First-principles data

Calculations on RuNbO4 in I41md with DFT-r2SCAN yield a cell volume V of 268.1 Å³, a number of formula units Z of 4 and a volume per atom of 11.17 Å³.

Calculations on Ba5In3HfNb3O18 in No. 12 with DFT-r2SCAN yield a cell volume V (120 atoms) of 1705 Å³.

With MACE-MPA-0 (machine-learned potential), we obtain for Ag2LiSbTe4 in No. 121 a cell volume V of 543.5 Å³ and a number of atoms in the cell of 16.

Calculations on ZnAl2SiP4 in No. 121 with DFT-HSE06 yield a cell volume V of 317.1 Å³ and a number of formula units Z of 2.

Calculations on NbNi4 in I4/m with MACE-MPA-0 (machine-learned potential) yield a cell volume V of 122.1 Å³ and a number of atoms in the cell of 10.

With r²SCAN+rVV10, we obtain for Cd2ZnTe2Se in No. 156 a cell volume V of 181.5 Å³ and a number of formula units Z of 1.

Calculations on mercuric chloride (HgCl2) in No. 62 with r²SCAN+rVV10 yield a cell volume V of 316.4 Å³, a number of atoms in the cell of 12 and a volume per atom of 26.37 Å³.

With r²SCAN+rVV10, we obtain for Cu2MgBr4 in No. 111 a cell volume V (7 atoms) of 177.4 Å³.